Computed values

LiSrBi (Pnma) | r2SCAN+rVV10 | 50 K vibrational entropy 20.4 J/(mol K) | 100 K vibrational entropy 49.8 J/(mol K) | 200 K vibrational entropy 90.9 J/(mol K) | 298 K vibrational entropy 118.2 J/(mol K) | 600 K vibrational entropy 168.9 J/(mol K) | 1000 K vibrational entropy 206.7 J/(mol K)
Ta3W4Mo (P4/mmm) | r2SCAN | E above hull 38 meV per atom | cohesive energy (E_coh) 7.77 eV atom⁻¹ | total density of states (TDOS) at EF 0.46 per eV per atom | γ_bare 8.72 mJ/(mol K²) | volumetric mass density 17.26 g/cm³ | ΔHf (incl. SOC) -0.099 eV atom⁻¹
a-S-Ge (22 at.% Ge, balance S) | r2SCAN+rVV10 (remark: a learned potential made the glass) | vibrational contribution to the entropy at 300 K 3.74 k_B per atom | ZPE 43.5 meV per atom
VSi2C3 (P3m1) | PBEsol+DMFT | linear specific heat coefficient γ 10.572 mJ/(mol K²)
KCr2Te4 (R-3m) | r2SCAN+rVV10, harmonic, at constant volume | CV(298 K) from r2SCAN harmonic phonons 168.0 J/(mol K)
MnFe14Ga (Cmmm) | r2SCAN | E above hull 37 meV per atom | cohesive energy (E_coh) 4.46 eV atom⁻¹ | total density of states (TDOS) at EF 0.71 per eV per atom | γ_bare 26.9 mJ/(mol K²) | volumetric mass density 7.87 g/cm³
amorphous In87Zn13 oxide | r2SCAN+rVV10 (remark: a learned potential made the glass) | vibrational contribution to the entropy at 300 K 2.73 k_B per atom | ZPE 59.1 meV per atom
a-SiCaON (35.2 at.% Si, 4.8 at.% Ca, 29.4 at.% O and 30.6 at.% N) | r2SCAN+rVV10 (remark: a learned potential made the glass) | vibrational contribution to the entropy at 300 K 1.53 k_B per atom | ZPE 104 meV per atom
MgCr4Se8 (F-43m) | r2SCAN | E above hull 46 meV per atom | cohesive energy (E_coh) 3.59 eV atom⁻¹ | total density of states (TDOS) at EF 0.16 per eV per atom | γ_bare 4.8 mJ/(mol K²) | volumetric mass density 5.02 g/cm³
ScFe4Ga4Al4 (I4/mmm) | r2SCAN | E above hull 7 meV per atom | cohesive energy (E_coh) 4.04 eV atom⁻¹ | total density of states (TDOS) at EF 0.49 per eV per atom | γ_bare 14.9 mJ/(mol K²) | volumetric mass density 5.87 g/cm³
alpha-Ga2O3 (R-3c) | r2SCAN | average linear thermal expansion coefficient at 300 K 6.513 10⁻⁶/K | Grüneisen parameter at 300 K 1.452 | constant-pressure heat capacity (Cp) at 300 K 92.85 J/(mol K) | S(298.15 K) 80.00 J/(mol K); vs experiment: linear thermal expansion coefficient 11 10⁻⁶/K (α (corundum), powder, along c); Ga2O3 (C2/m): heat capacity 92.15 J/(mol K) (298.15 K); Ga2O3 (β, monoclinic, C2/m): standard entropy 85 J/(mol K)
Ti4Mo3 (Cm), +1% biaxial strain in the (010) plane | PBEsol+DMFT | linear specific heat coefficient γ 23.429 mJ/(mol K²)
Y3Pd7Si4 (C2/m) | r2SCAN | E above hull 21 meV per atom | cohesive energy (E_coh) 5.22 eV atom⁻¹ | total density of states (TDOS) at EF 0.42 per eV per atom | γ_bare 13.7 mJ/(mol K²) | volumetric mass density 7.84 g/cm³
Mg5Ag6 (Immm) | r2SCAN | E above hull 89 meV per atom | cohesive energy (E_coh) 2.45 eV atom⁻¹ | total density of states (TDOS) at EF 0.33 per eV per atom | γ_bare 8.6 mJ/(mol K²) | volumetric mass density 6.20 g/cm³
Cu3ZnCo4O12 (Im-3) | r2SCAN+U | E above hull 168 meV per atom | total density of states (TDOS) at EF 0.33 per eV per atom | γ_bare 15.4 mJ/(mol K²) | volumetric mass density 6.50 g/cm³
MgTi2VO6 (R3) | r2SCAN+U | molar heat capacity at constant volume at 50 K 10 J/(mol K) | molar heat capacity at constant volume at 100 K 54 J/(mol K) | molar heat capacity at constant volume at 200 K 140 J/(mol K) | molar heat capacity at constant volume at 298 K 186 J/(mol K) | molar heat capacity at constant volume at 600 K 230 J/(mol K) | molar heat capacity at constant volume at 1000 K 242 J/(mol K)
VRhPt4 (Cmc21) | r2SCAN | E above hull 12 meV per atom | cohesive energy (E_coh) 5.85 eV atom⁻¹ | total density of states (TDOS) at EF 0.79 per eV per atom | γ_bare 11.22 mJ/(mol K²) | volumetric mass density 17.72 g/cm³ | ΔHf (incl. SOC) -0.370 eV atom⁻¹
AgSb4 (P21/c) | r2SCAN+rVV10 | E above hull 95 meV per atom | cohesive energy (E_coh) 2.77 eV atom⁻¹ | total density of states (TDOS) at EF 0.33 per eV per atom | γ_bare 3.85 mJ/(mol K²) | volumetric mass density 6.73 g/cm³ | ΔHf (incl. SOC) 0.095 eV atom⁻¹
TiFe2P2 (P-3m1) | r2SCAN | E above hull 139 meV per atom | cohesive energy (E_coh) 4.80 eV atom⁻¹ | total density of states (TDOS) at EF 0.65 per eV per atom | γ_bare 7.60 mJ/(mol K²) | volumetric mass density 5.41 g/cm³
a-Te-Sb (11 at.% Sb, balance Te) | r2SCAN+rVV10 (remark: a learned potential made the glass) | vibrational contribution to the entropy at 300 K 6.25 k_B per atom | ZPE 15.8 meV per atom
LuCoI (P-3m1) | r2SCAN+rVV10 | E above hull 0.0 meV per atom | cohesive energy (E_coh) 4.50 eV atom⁻¹ | total density of states (TDOS) at EF 0.16 per eV per atom | γ_bare 1.11 mJ/(mol K²) | volumetric mass density 7.92 g/cm³ | ΔHf (incl. SOC) -0.814 eV atom⁻¹
Ta2GaN (P63/mmc) | r2SCAN | E above hull 132 meV per atom | cohesive energy (E_coh) 6.60 eV atom⁻¹ | total density of states (TDOS) at EF 0.29 per eV per atom | γ_bare 2.76 mJ/(mol K²) | volumetric mass density 13.59 g/cm³ | ΔHf (incl. SOC) -0.709 eV atom⁻¹
1T-TiTe2 (P-3m1) | r2SCAN+rVV10 | E above hull 0.0 meV per atom | cohesive energy (E_coh) 4.14 eV atom⁻¹ | total density of states (TDOS) at EF 0.42 per eV per atom | γ_bare 2.94 mJ/(mol K²) | volumetric mass density 6.14 g/cm³ | ΔHf (incl. SOC) -0.828 eV atom⁻¹; vs experiment: cohesive energy 3.84 eV per atom (heats of formation), density 6.28 g/cm³, formation enthalpy -50.9 kcal/mol, or -0.736 eV/atom
ZrRhSn (P-62c) | r2SCAN | molar heat capacity at constant volume at 50 K 24.6 J/(mol K) | molar heat capacity at constant volume at 100 K 52.5 J/(mol K) | molar heat capacity at constant volume at 200 K 67.8 J/(mol K) | molar heat capacity at constant volume at 298 K 71.7 J/(mol K) | molar heat capacity at constant volume at 600 K 74.1 J/(mol K) | molar heat capacity at constant volume at 1000 K 74.4 J/(mol K)